{"formula": "Am(NO3)(SO4)·3H2O", "sg": "P21/m, No. 11", "xc": "r2SCAN+rVV10", "Am 5f orbital occupancy per atom": 6.1, "band center ε_5f − E_VBM of occupied Am states [eV]": -0.52, "S 3p orbital occupancy per atom": 1.2, "band center ε_3p − E_VBM of occupied S states [eV]": -7.67, "O 2p orbital occupancy per atom": 4.7, "band center ε_2p − E_VBM of occupied O states [eV]": -4.81}
{"formula": "La3Os2O10", "sg": "C2/m, No. 12", "xc": "DFT (r2SCAN)", "O 2p orbital occupancy per atom": 4.8, "band center ε_2p − E_VBM of occupied O states [eV]": -3.57}
{"formula": "ZrO2", "sg": "P4/n, No. 85", "xc": "DFT (r2SCAN)", "Zr 4d orbital occupancy per atom": 1.7, "band center ε_4d − E_VBM of occupied Zr states [eV]": -3.32, "O 2p orbital occupancy per atom": 4.9, "band center ε_2p − E_VBM of occupied O states [eV]": -2.29}
{"formula": "Ti6Ni5Pd", "sg": "C2/m, No. 12", "xc": "DFT (r2SCAN)", "Ti 3d orbital occupancy per atom": 2.9, "titanium 3d band centre (filled states only, Fermi level at zero) [eV]": -2.13, "Ni 3d orbital occupancy per atom": 8.8, "nickel 3d band centre (filled states only, Fermi level at zero) [eV]": -2.47, "Pd 4d orbital occupancy per atom": 9.2, "palladium 4d band centre (filled states only, Fermi level at zero) [eV]": -4.28}
{"formula": "GaTiTaO6", "sg": "P42nm, No. 102", "xc": "DFT (r2SCAN)", "Ta 5d orbital occupancy per atom": 2.2, "band center ε_5d − E_VBM of occupied Ta states [eV]": -4.13, "O 2p orbital occupancy per atom": 4.9, "band center ε_2p − E_VBM of occupied O states [eV]": -2.79}
{"formula": "RbAg2AsS4", "sg": "I-42m, No. 121", "xc": "r2SCAN+rVV10", "Rb 4p orbital occupancy per atom": 6.0, "band center ε_4p − E_VBM of occupied Rb states [eV]": -10.58, "Ag 4d orbital occupancy per atom": 9.8, "band center ε_4d − E_VBM of occupied Ag states [eV]": -3.57, "As 4s orbital occupancy per atom": 1.4, "band center ε_4s − E_VBM of occupied As states [eV]": -13.77}
{"formula": "CaLaNiO4", "sg": "I4mm", "xc": "r2SCAN+U", "O 2p orbital occupancy per atom": 5.0, "oxygen 2p band centre (filled states only, Fermi level at zero) [eV]": -2.81}
{"formula": "V2PtC", "sg": "P63/mmc, No. 194", "xc": "DFT (r2SCAN)", "V 3d orbital occupancy per atom": 3.8, "vanadium 3d band centre (filled states only, Fermi level at zero) [eV]": -2.80, "Pt 5d orbital occupancy per atom": 8.9, "platinum 5d band centre (filled states only, Fermi level at zero) [eV]": -3.92, "C 2p orbital occupancy per atom": 3.3, "carbon 2p band centre (filled states only, Fermi level at zero) [eV]": -4.75}
{"formula": "Co5Ir", "sg": "C2/m, No. 12", "xc": "DFT (r2SCAN)", "Co 3d orbital occupancy per atom": 7.7, "cobalt 3d band centre (filled states only, Fermi level at zero) [eV]": -2.97, "Ir 5d orbital occupancy per atom": 8.1, "iridium 5d band centre (filled states only, Fermi level at zero) [eV]": -3.63}
{"formula": "BiXeF7", "sg": "P21/c, No. 14", "xc": "r2SCAN+rVV10", "Bi 6s orbital occupancy per atom": 0.9, "band center ε_6s − E_VBM of occupied Bi states [eV]": -8.35, "Bi 6p orbital occupancy per atom": 0.8, "band center ε_6p − E_VBM of occupied Bi states [eV]": -3.69, "Xe 5p orbital occupancy per atom": 4.6, "band center ε_5p − E_VBM of occupied Xe states [eV]": -1.74}
{"formula": "C28H36O2S4Si2", "sg": "P-1, No. 2", "xc": "r2SCAN+rVV10", "O 2p orbital occupancy per atom": 4.5, "band center ε_2p − E_VBM of occupied O states [eV]": -4.93, "S 3p orbital occupancy per atom": 3.8, "band center ε_3p − E_VBM of occupied S states [eV]": -4.20}
{"formula": "Rb4KCuSb2", "sg": "R-3m", "xc": "r2SCAN+rVV10", "Rb 4p orbital occupancy per atom": 6.0, "band center ε_4p − E_VBM of occupied Rb states [eV]": -12.22, "K 3p orbital occupancy per atom": 6.0, "band center ε_3p − E_VBM of occupied K states [eV]": -15.83, "Cu 3d orbital occupancy per atom": 9.8, "band center ε_3d − E_VBM of occupied Cu states [eV]": -1.90}
{"formula": "YIn2CrS6", "sg": "R3", "xc": "DFT (r2SCAN)", "Y 4d orbital occupancy per atom": 1.7, "In 5s orbital occupancy per atom": 0.9, "band center ε_5s − E_VBM of occupied In states [eV]": -5.82, "In 5p orbital occupancy per atom": 1.5, "Cr 3d orbital occupancy per atom": 4.6, "band center ε_3d − E_VBM of occupied Cr states [eV]": -1.80}
{"formula": "MnNiPdAl", "sg": "I-4m2", "xc": "DFT (r2SCAN)", "Mn 3d orbital occupancy per atom": 5.6, "manganese 3d band centre (filled states only, Fermi level at zero) [eV]": -3.12, "Ni 3d orbital occupancy per atom": 8.9, "nickel 3d band centre (filled states only, Fermi level at zero) [eV]": -2.24, "Pd 4d orbital occupancy per atom": 9.3, "palladium 4d band centre (filled states only, Fermi level at zero) [eV]": -4.23}
{"formula": "Ba3CoMn2O9", "sg": "C2/m, No. 12", "xc": "r2SCAN+U", "Ba 5p orbital occupancy per atom": 5.9, "band center ε_5p − E_VBM of occupied Ba states [eV]": -10.49, "Co 3d orbital occupancy per atom": 6.9, "band center ε_3d − E_VBM of occupied Co states [eV]": -3.53, "Mn 3d orbital occupancy per atom": 4.8, "band center ε_3d − E_VBM of occupied Mn states [eV]": -3.79}
{"formula": "Gd6OsO12", "sg": "R-3, No. 148", "xc": "DFT (r2SCAN)", "Gd 5d orbital occupancy per atom": 1.2, "band center ε_5d − E_VBM of occupied Gd states [eV]": -3.24, "Gd 4f orbital occupancy per atom": 7.1, "band center ε_4f − E_VBM of occupied Gd states [eV]": -2.96, "Os 5d orbital occupancy per atom": 5.0, "band center ε_5d − E_VBM of occupied Os states [eV]": -5.08}
{"formula": "Sr4IrGa3", "sg": "Pmm2, No. 25", "xc": "DFT (r2SCAN)", "Ir 5d orbital occupancy per atom": 8.5, "iridium 5d band centre (filled states only, Fermi level at zero) [eV]": -2.04, "Ga 4s orbital occupancy per atom": 1.4, "gallium 4s band centre (filled states only, Fermi level at zero) [eV]": -6.11, "Ga 4p orbital occupancy per atom": 2.8, "gallium 4p band centre (filled states only, Fermi level at zero) [eV]": -1.71}
{"formula": "YbGa2Ge3", "sg": "Cmc21, No. 36", "xc": "DFT (r2SCAN)", "Ga 4p orbital occupancy per atom": 2.0, "gallium 4p band centre (filled states only, Fermi level at zero) [eV]": -4.17, "Ge 4s orbital occupancy per atom": 1.2, "germanium 4s band centre (filled states only, Fermi level at zero) [eV]": -9.20, "Ge 4p orbital occupancy per atom": 2.8, "germanium 4p band centre (filled states only, Fermi level at zero) [eV]": -3.53}
{"formula": "RbZn2(BO3)Br2", "sg": "R32, No. 155", "xc": "DFT (r2SCAN)", "Rb 4p orbital occupancy per atom": 6.0, "band center ε_4p − E_VBM of occupied Rb states [eV]": -8.92, "Zn 3d orbital occupancy per atom": 10, "band center ε_3d − E_VBM of occupied Zn states [eV]": -4.17, "B 2p orbital occupancy per atom": 1.0, "band center ε_2p − E_VBM of occupied B states [eV]": -4.38}
{"formula": "CsNa2BS3", "sg": "Pmmn", "xc": "r2SCAN+rVV10", "Cs 5p orbital occupancy per atom": 6.0, "band center ε_5p − E_VBM of occupied Cs states [eV]": -8.17, "B 2p orbital occupancy per atom": 2.3, "S 3p orbital occupancy per atom": 4.9, "band center ε_3p − E_VBM of occupied S states [eV]": -2.09}
{"formula": "SrCaLa14", "sg": "P4/mmm, No. 123", "xc": "DFT (r2SCAN)", "La 5d orbital occupancy per atom": 2.3, "lanthanum 5d band centre (filled states only, Fermi level at zero) [eV]": -0.85, "La 4f orbital occupancy per atom": 0.1, "lanthanum 4f band centre (filled states only, Fermi level at zero) [eV]": -0.59}
{"formula": "Y2Pt2Zn15", "sg": "R-3m, No. 166", "xc": "DFT (r2SCAN)", "Y 4d orbital occupancy per atom": 2.8, "yttrium 4d band centre (filled states only, Fermi level at zero) [eV]": -2.26, "Pt 5d orbital occupancy per atom": 9.3, "platinum 5d band centre (filled states only, Fermi level at zero) [eV]": -3.33, "Zn 3d orbital occupancy per atom": 10, "zinc 3d band centre (filled states only, Fermi level at zero) [eV]": -7.70}
{"formula": "RbSc(SeO3)2", "sg": "P63mc, No. 186", "xc": "DFT (r2SCAN)", "O 2p orbital occupancy per atom": 4.9, "band center ε_2p − E_VBM of occupied O states [eV]": -2.36}
{"formula": "Zr10Bi7", "sg": "P-31m", "xc": "DFT (r2SCAN)", "Zr 4d orbital occupancy per atom": 3.2, "zirconium 4d band centre (filled states only, Fermi level at zero) [eV]": -2.07, "Bi 6s orbital occupancy per atom": 1.6, "bismuth 6s band centre (filled states only, Fermi level at zero) [eV]": -11.99, "Bi 6p orbital occupancy per atom": 3.5, "bismuth 6p band centre (filled states only, Fermi level at zero) [eV]": -3.79}